Computed values

* La4P3O4 (Amm2, #38): r2SCAN meta-GGA real part of the dielectric function at 633 nm 4.9, imaginary part of the dielectric function at 633 nm 1.4
* Al7P2As3Bi2 (R3m, #160), biaxially strained by +0.8% in the (0001) plane: DFT (PBEsol) D(E) averaged from about 0.4 eV below to about 0.4 eV above E_F 0.088 states/eV per atom, strain energy E_s 1.217 meV per atom, average in-plane stress (tensile positive) 1.021 GPa
* C8H10MnN12 (P-1, #2): r²SCAN+rVV10 width of the fully spin-polarized energy window below the VBM 1.21 eV, E_CBM(opposite spin) − E_CBM 0.16 eV
* Y2ScAl2 (P4/mbm, #127): r2SCAN meta-GGA avg. Bader vol. (Y) 18.9 Å3, avg. Bader vol. (Sc) 19.6 Å3, avg. Bader vol. (Al) 34.5 Å3